{"compound": "Ca3SeC3", "space_group": "P-6m2, no. 187", "method": "DFT-r2SCAN", "volume of the unit cell (7 atoms) [Å³]": 133.7, "volume per atom [Å³]": 19.09}
{"compound": "In2SSe2", "space_group": "Imm2, no. 44", "method": "PBEsol+D3", "volume of the unit cell (10 atoms) [Å³]": 264.7}
{"compound": "Rb2TaF4", "space_group": "Fmmm, no. 69", "method": "DFT-r2SCAN", "volume of the unit cell [Å³]": 523.6, "number of atoms in the cell": 28}
{"compound": "MoF5 (molybdenum pentafluoride)", "space_group": "C2/m, no. 12", "method": "LAK", "volume of the unit cell (48 atoms) [Å³]": 641.3}
{"compound": "CdHg2ZnS3Se", "space_group": "Pm, no. 6", "method": "Stillinger-Weber (force field)", "volume of the unit cell [Å³]": 195.1, "number of formula units Z": 1}
{"compound": "rock-salt CsH", "space_group": "Fm-3m", "method": "DFT (LDA)", "volume of the unit cell [Å³]": 226.6, "number of atoms in the cell": 8, "volume per atom [Å³]": 28.32}
{"compound": "Ag2FeNi3O8", "space_group": "R-3m, no. 166", "method": "DFT-PBE", "remark": "doubtful", "volume of the unit cell (hexagonal axes) [Å³]": 461.1, "number of formula units Z": 3}
{"compound": "Ba2ZrTiO6", "space_group": "Pmm2", "method": "DFT-r2SCAN", "volume of the unit cell [Å³]": 139.9, "number of atoms in the cell": 10, "volume per atom [Å³]": 13.99}